Simulation summary

Q: What does r2SCAN+U give for monoclinic iron trifluoride (P2_1/m)?
A: The total spin moment is 0.00 μB/formula unit.

Task: estimate the r²SCAN result for hexagonal WReC (P6_3mc).
Answer: total spin moment 0.00 μB/formula unit

Task: estimate the r²SCAN result for YScO3 (Pnma).
Answer: total spin moment 0.00 μB/formula unit

Task: estimate the r2SCAN+U result for tetragonal MnFeF6 (P4/mmm) (remark: the magnetic order is undecided).
Answer: total spin moment 1.00 μB/formula unit